Within r2SCAN meta-GGA, LiRuF5 (lithium ruthenium fluoride) (C2/c) is found to have a net spin moment of 0.00 μB per atom.
Within DFT (PBEsol), Te substituting for S (next to 2 Sn and 1 Ti) in a sheet of TiSn3S2Se6 (25% Te) is found to have a DOS within ~0.4 eV of E_F of 0.227 states/eV per atom.
Sn2SeS3 (Cm) was studied in HSE06 hybrid DFT, where its calculated band-gap energy equals 1.83 eV.
N4 Si1 Zr2 (Pmma) was studied in r2SCAN meta-GGA, where its ρ_calc equals 5.33 g/cm³, its atomisation energy per atom equals 6.58 eV atom⁻¹ and its Fermi-level density of states equals 0.097 per eV per atom.
F3 P1 (R3m) was studied in r2SCAN+rVV10, where its cell volume per atom equals 16.8 Å^3/atom.
Within r2SCAN meta-GGA, CsAuCdSe2 (cesium gold cadmium selenide) (Cmme) is found to have a calculated band-gap energy of 2.25 eV.
ZrCu2Si2 (zirconium copper silicide) (I4/mmm) was studied in DFT (PBEsol), where its frequency of the lowest Γ-point optical mode (negative values denote imaginary frequencies) equals 151.9 cm^-1, its basal-plane ρ_e-ph at 300 K equals 21.62 uOhm cm, its phonon-limited electrical resistivity ρ_c at 300 K equals 25.47 uOhm cm, its e-ph coupling constant equals 0.212 and its electron MFP at 300 K equals 13.15 nm.
PbBiCu4FeS6 (Pmc21) was studied in r2SCAN meta-GGA, where its energy above the convex hull equals 6 meV atom⁻¹, its atomisation energy per atom equals 3.74 eV atom⁻¹, its ρ_calc equals 6.09 g/cm³ and its E_form (SOC) equals -0.385 eV atom⁻¹. Experimentally, PbBiCu4FeS6 (Pmc21) has a density of 6.06 g/cm³ (miharaite, calculated from X-ray cell).
intermetallic Ba3Pd3Sn2 (Pnma) was studied in r2SCAN meta-GGA, where its Sn-site V_zz equals -8.16 ×10²¹ V/m² and its η_Q(Sn) equals 0.69.
Within r2SCAN+rVV10, P4/nmm ThOSe(001) on P63/mmc WSe2(0001) is found to have a work of separation per unit area of 0.301 J/m2, a shortest interatomic distance across the interface of 3.68 angstrom and a dipole-induced potential shift at the interface of -0.00143 eV.
P63/mmc Pt2Si3(0001) on a Fd-3m LuRh2(111) substrate was studied in r2SCAN+rVV10, where its work of separation per unit area equals 3.61 J/m2, its shortest interatomic distance across the interface equals 2.25 angstrom and its work function of Pt2Si3 minus that of LuRh2 equals -0.68 eV.
Within DFT (PBEsol), C6 Mo3 Si2 Ti1 (P3m1) (-0.75% [0001] uniaxial strain) is found to have a frequency of the lowest Γ-point optical mode (negative values denote imaginary frequencies) of 44.75 cm^-1.
Ti2Pt9Au (P4/mmm) was studied in r2SCAN meta-GGA, where its cell volume per atom equals 15.3 Å^3/atom.
Ag4InGa (Cmcm) (-1% biaxial strain in the (100) plane) was studied in r2SCAN meta-GGA, where its lattice parameter a equals 8.706 angstrom, its b equals 10.88 angstrom, its c equals 4.524 angstrom, its ρ_calc equals 9.548 g/cm³, its nearest-neighbor distance averaged over all atoms equals 2.774 angstrom and its shortest Ga nearest-neighbour distance equals 2.638 angstrom.
Within r2SCAN meta-GGA, NaAgZr2F11 (sodium silver zirconium fluoride) (P-1) is found to have a mean onsite force constant of the sodium atoms of 47 N/m, a mean onsite force constant of the silver atoms of 222 N/m, a mean onsite force constant of the zirconium atoms of 454 N/m and a mean onsite force constant of the fluorine atoms of 121 N/m.
Within r2SCAN+U, Cl1 H3 Ni2 O3 (R-3m) is found to have a mean Bader charge on nickel atoms of 1.33 e, a mean Bader charge on oxygen atoms of -1.24 e, a mean Bader charge on hydrogen atoms of 0.58 e and a mean Bader charge on chlorine atoms of -0.68 e.